According to r²SCAN, AlB₂N₂P (P3m1) has a volume of the unit cell of 56.53 Å³ and a number of formula units Z of 1. According to r²SCAN+rVV10, KN₂Re (P6₃/mmc) has a volume of the unit cell (Z = 2) of 94.64 Å³. At the r²SCAN+U level, Be₄CuO₅ (C2) shows a volume of the unit cell (20 atoms) of 153.0 Å³. According to r²SCAN, Sc2MnRu3 (P-3m1) has a volume of the unit cell of 92.24 Å³, a number of formula units Z of 1 and a volume per atom of 15.37 Å³. At the r²SCAN level, MgAlSi (Pnma) shows a volume of the unit cell of 210.1 Å³ and a number of formula units Z of 4. At the SevenNet-l3i5 (machine-learned potential) level, AsIn₂N (P3m1) shows a volume of the unit cell (8 atoms) of 180.1 Å³. At the GGA-PBEsol level, GeSc₂Se (R3̄m) shows a volume of the unit cell (hexagonal axes, Z = 3) of 240.7 Å³. According to GGA-PBE, Ca₂O₆PbZr (P4/mmm) has a volume of the unit cell (Z = 1) of 148.7 Å³. At the r²SCAN level, LiAgAl2Se4 (I-4) shows a volume of the unit cell (16 atoms) of 382.1 Å³. At the GGA-PBE level, NdCuPdO4 (C2/c) shows a volume of the unit cell of 347.2 Å³, a number of atoms in the cell of 28 and a volume per atom of 12.40 Å³. At the SG4 level, TlNa2Bi (Pmmn) shows a volume of the unit cell of 220.4 Å³, a number of atoms in the cell of 8 and a volume per atom of 27.55 Å³. At the GGA-PBE level, NPTi₂ (P4/mmm) shows a volume of the unit cell (Z = 1) of 50.79 Å³. At the MACE-MPA-0 (machine-learned potential) level, 2H-AuAlO2 (P63/mmc) shows a volume of the unit cell of 92.28 Å³, a number of atoms in the cell of 8 and a volume per atom of 11.53 Å³. According to r²SCAN, Sr2Pd3Sn5 (Ibam) has a volume of the unit cell of 967.6 Å³ and a number of formula units Z of 4. According to SevenNet-l3i5+D3(BJ) (machine-learned potential), Ga4Se3S (Pm) has a volume of the unit cell of 190.5 Å³ and a number of formula units Z of 1. According to r²SCAN, Ag₆O₈SeSi (I4₁/amd) has a volume of the unit cell of 894.1 Å³ and a number of atoms in the cell of 64. According to EAM (force field), Pd₃Ta (Pmmn) has a volume of the unit cell of 126.4 Å³ and a number of formula units Z of 2. At the r²SCAN level, Co₆MnV (P6̄m2) shows a volume of the unit cell of 81.89 Å³ and a number of formula units Z of 1. According to PBEsol+D3(BJ), hexagonal indium nitride has a volume of the unit cell (Z = 2) of 62.14 Å³ and a volume per atom of 15.53 Å³. According to r²SCAN, KMo₂O₆ (Pmmn) has a volume of the unit cell of 239.8 Å³ and a number of atoms in the cell of 18. At the GGA-PBEsol level, B₂O₆PbSi (R3̄) shows a volume of the unit cell (hexagonal axes) of 311.1 Å³ and a number of formula units Z of 3. At the HSEsol level, Hf₃IrZr₂ (R3̄m) shows a volume of the unit cell (hexagonal axes) of 374.2 Å³ and a number of atoms in the cell of 18. At the r²SCAN level, PtRb₂Se₂ (Immm) shows a volume of the unit cell of 295.1 Å³ and a number of atoms in the cell of 10. At the PET-OMat-S (machine-learned potential) level, Rh5Ni3 (Cmm2) shows a volume of the unit cell (Z = 2) of 207.3 Å³.